Simulation summary

At the DD-r²SCANH with spin-orbit coupling level, Rb2Li2HfSe4 (C2/m) shows an excess of the smallest direct bandgap over the fundamental bandgap at the DD-r2SCANH level of 0.00 eV.
According to DD-r²SCANH with spin-orbit coupling, monoclinic Li$_{5}$SbO$_{5}$ (C2/m) has an excess of the smallest direct bandgap over the fundamental bandgap at the DD-r2SCANH level of 0.39 eV.